r²SCAN+rVV10 with HSE06 band edges run on CuP2Se in Pbca, S on Se's site, in the growth that favours it most finished: defect formation energy ΔHD,q (q = 0, EF = EV) = 0.21 eV
DFT-r2SCAN run on BaYPd2As2(01-12) in P-3m1, trigonal, Pd-terminated, with As beneath finished: surface formation energy = 0.87 J m⁻²
r²SCAN+U shifted to the HSE06 gap run on VP4O12 in C2/c, monoclinic finished: lowest photon energy with direct absorption coefficient α_dir ≥ 1 μm⁻¹ = 2.85 eV, calculated E_onset − Eg = 0.10 eV, lowest photon energy with direct absorption coefficient α_dir ≥ 10 μm⁻¹ = 3.39 eV, linear absorption coefficient (direct transitions, 589 nm) = 0.00 per μm, ideal solar conversion efficiency of a 0.5 micron thick PV cell without phonon-assisted absorption = 6.2 %
DFT-r2SCAN run on pseudowollastonite-type strontium metagermanate finished: static relative permittivity = 8.0; vs experiment: SrGeO3 (perovskite, Pm-3m): static permittivity 100 (approximate, powdered compact, capacitance at 100 kHz, decompressed high-pressure phase, far-IR reflectivity and capacitance)
r²SCAN+U run on Ba2VOF6 in Cc, monoclinic finished: ΔE to next VB (same spin) = 0.00 eV, energy distance to the opposite-spin VBM = 1.92 eV
r²SCAN+U+rVV10 run on KSr3Cu4Cl12 in R32 finished: worst-axis ρ0λ = 453 ×10⁻¹⁶ Ω m², spin polarisation of the current = -100 %
DFT-r2SCAN run on CaIn3Ge4 in P2_1/m, monoclinic finished: net spin moment = 0.00 μB per atom
r²SCAN with HSE06 band edges run on Nb3Ga/In2AsP(001) metal-semiconductor junction (remark: this method failed its lab check) finished: Schottky barrier to the conduction band = 0.01 eV, Schottky barrier to the valence band = 0.74 eV
DFT-r2SCAN run on Nb4W3Mo in Pmmm finished: Nb 4d partial density of states at the Fermi level per eV per Nb atom = 0.40, W 5d partial density of states at the Fermi level per eV per W atom = 0.53, Mo 4d partial density of states at the Fermi level per eV per Mo atom = 0.52
r²SCAN+rVV10 with HSE06 band edges run on LuN(100) covered by AlP(100) finished: valence band lineup (AlP measured from LuN) = 0.10 eV, conduction band lineup (AlP measured from LuN) = 1.30 eV
DFT-r2SCAN run on CoIr2 in Cm, monoclinic finished: N(EF) = 0.83 per eV per atom
DFT-PBEsol run on Ag2SbAlS4 in I-4, tetragonal finished: E_form = -0.38 eV per atom
r²SCAN+U run on K3ZnMn2F9 in P-3m1, trigonal finished: number of electrons in occupied 3p states per K atom = 6.0, occupied K 3p band center relative to the valence band maximum = -12.54 eV, number of electrons in occupied 3d states per Zn atom = 10, occupied Zn 3d band center relative to the valence band maximum = -4.56 eV, number of electrons in occupied 3d states per Mn atom = 5.1, occupied Mn 3d band center relative to the valence band maximum = -1.68 eV
DFT-r2SCAN run on Sr4NiWO8 in Cmmm, orthorhombic finished: E_form = -2.73 eV per atom
DFT-r2SCAN run on Bi2MgMnS4Br2 in C2/m, monoclinic finished: electric field gradient Vzz at Br = -9.97 ×10²¹ V/m², asymmetry parameter of the electric field gradient at Br = 0.27, size of the Br NMR quadrupolar coupling CQ = 74.4 MHz, highest-frequency Br NQR line = 37.6 MHz
DFT-r2SCAN run on Mo2Ir3B5 in Imm2, (031) surface, ending in Ir over B, Ir, B, Ir and 2 B finished: vacuum work function = 5.01 eV
r²SCAN + spin-orbit coupling run on pyrochlore yttrium zirconate, holes finished: Seebeck coefficient (1e+18 cm⁻³ doping, 600 K) = 806 μV/K, Seebeck coefficient (1e+19 cm⁻³ doping, 600 K) = 607 μV/K, Seebeck coefficient (1e+20 cm⁻³ doping, 600 K) = 409 μV/K, Seebeck coefficient (1e+21 cm⁻³ doping, 600 K) = 211 μV/K
r²SCAN+rVV10 run on Pt(111)/Os(0001) junction, lattice match 2 finished: work of separation (WoS) = 4.85 J m⁻², shortest interatomic distance across the interface = 2.57 angstrom, Φ(Pt) − Φ(Os) = 0.421 eV
DFT-r2SCAN run on Ag2Au4Al in Cmmm, orthorhombic finished: Au–Al nearest-neighbor distance = 2.69 angstrom, minimum Ag–Ag interatomic distance = 2.80 angstrom, Ag–Au nearest-neighbor distance = 2.90 angstrom
r²SCAN+U run on MnAuO3 in P2_1/m, monoclinic, at a temperature of 300 K finished: κL ∥ a (within one 100 nm grain) = 7.7 W/mK, phonon thermal conductivity in the b direction inside one 100 nm grain = 21 W/mK, lattice thermal conductivity along the c axis within a single 100 nm grain = 9.8 W/mK
DFT-HSE06 run on Rb3Y3NpO8 in R-3m, rhombohedral finished: calculated band gap Eg = 3.24 eV
DFT-r2SCAN run on SrTiO3 (strontium titanium trioxide) in P6_3/mmc, hexagonal finished: E_form = -3.41 eV per atom; vs experiment: SrTiO3 (cubic, Pm-3m): formation enthalpy -1670.7 kJ/mol (298 K)
DFT-r2SCAN run on Tl3AgCr4O14 in C2/c finished: E_form = -1.57 eV per atom
DFT-r2SCAN run on CsNa2Cl3·2H2O in C2/c, monoclinic finished: mean onsite force constant of the cesium atoms = 27 N/m, mean onsite force constant of the sodium atoms = 43 N/m, mean onsite force constant of the oxygen atoms = 547 N/m, mean onsite force constant of the hydrogen atoms = 266 N/m, mean onsite force constant of the chlorine atoms = 38 N/m